Simulation summary

Formula & Space group & Method & Result \\
\hline
MnONH & R3m & r2SCAN+rVV10 & me* in the ab plane 1.3 m0; electron effective mass along c 14 m0 \\
MgZnO2 & R-3m & r²SCAN & me* in the ab plane 0.69 m0; electron effective mass along c 0.30 m0 \\
CsNaGa2Cl8 & No. 148 & r2SCAN+rVV10 & me* in the ab plane 0.58 m0; electron effective mass along c 0.69 m0 \\
Gd7Ti8O26 & No. 1 & r2SCAN+U & electron effective mass along a direction 8° from [10−1] 15 m0; electron effective mass along a direction 17° from [101] 20 m0; electron effective mass m* along a direction tilted 8° from the reciprocal axis b* 37 m0 \\
YZnAsO & P4/nmm & r²SCAN & me* in the ab plane 0.51 m0; electron effective mass along c 0.95 m0 \\
Y2S3 & C2/c & r2SCAN+rVV10 & electron effective mass along a direction 4° from [10−1] 0.47 m0; conduction-band effective mass along b 0.57 m0; electron effective mass along a direction 6° from [101] 0.60 m0 \\
N2H9InP2O8 & No. 43 & r²SCAN & electron effective mass along c 0.43 m0; effective electron mass in the a direction 0.48 m0; conduction-band effective mass along b 0.50 m0 \\
CsAgYBr5 & C2/c & r2SCAN+rVV10 & electron effective mass at 14° from c* 0.45 m0; conduction-band effective mass along b 0.71 m0; effective mass mn* for electrons 14° away from the a axis 1.1 m0 \\
RbTl2TiCl6 & No. 2 & r2SCAN+U+rVV10 & electron effective mass along a direction 10° from [110] 3.7 m0; electron effective mass along a direction 10° from [1−10] 5.6 m0; electron effective mass at 5° from c* 8.8 m0 \\
KNaSmTaO5 & P4/nmm & r²SCAN & me* in the ab plane 0.76 m0; electron effective mass along c 1.6 m0 \\
AlSb2Te2BrCl4 & No. 15 & r2SCAN+rVV10 & conduction-band effective mass along b 0.12 m0; electron effective mass along c 0.22 m0 \\
KNaAuP & P21/m & r2SCAN+rVV10 & conduction-band effective mass along b 0.088 m0; electron effective mass at 2° from the c axis 0.56 m0; effective electron mass at 2° to the a* axis 0.75 m0 \\
Tl2TbTmS4 & No. 10 & r2SCAN+rVV10 & electron effective mass at 9° from c* 0.62 m0; effective mass mn* for electrons 9° away from the a axis 1.1 m0; conduction-band effective mass along b 1.1 m0 \\
NaGaUCl6 & P-31c & r2SCAN+U & me* in the ab plane 30 m0; electron effective mass along c 25 m0 \\
C4H14N2O16Se6Zn2 & No. 2 & r2SCAN+rVV10 & effective electron mass along a direction 9° from [010] 0.86 m0; effective electron mass at 15° to the a* axis 5.4 m0; electron effective mass at 5° from c* 27 m0 \\
C11H11ClN2O6S & No. 2 & r2SCAN+rVV10 & electron effective mass along a direction 15° from [111] 4.6 m0; effective electron mass at 29° to the a* axis 7.2 m0; electron effective mass m* along a direction tilted 30° from the reciprocal axis b* 27 m0 \\
Cu10MgO2(PO4)6 & No. 2 & r²SCAN & effective electron mass along a direction 11° from [010] 31 m0 \\
Mg2CoI6 & No. 162 & r2SCAN+U+rVV10 & me* in the ab plane 5.2 m0 \\
tetragonal KN3 & I4/mcm & r²SCAN & me* in the ab plane 1.0 m0; electron effective mass along c 2.2 m0 \\
NaSrAs & No. 62 & r2SCAN+rVV10 & electron effective mass along c 0.17 m0; conduction-band effective mass along b 0.19 m0; effective electron mass in the a direction 0.20 m0 \\
SrCaV2O6 & No. 26 & r2SCAN+U & electron effective mass along c 0.61 m0; conduction-band effective mass along b 0.68 m0; effective electron mass in the a direction 5.6 m0 \\
Rb3GdF6 & C2 & r²SCAN & effective electron mass at 6° to the a* axis 0.54 m0; conduction-band effective mass along b 0.57 m0; electron effective mass at 6° from the c axis 0.61 m0 \\
V3AsO9 & No. 9 & r²SCAN & effective mass of electrons in the [10−1] direction 1.8 m0; conduction-band effective mass along b 2.6 m0; electron effective mass along a direction 22° from [101] 3.5 m0 \\
KTiPSe5 & No. 12 & r2SCAN+rVV10 & conduction-band effective mass along b 0.65 m0; effective electron mass in the a direction 4.3 m0; electron effective mass perpendicular to the ab plane 44 m0 \\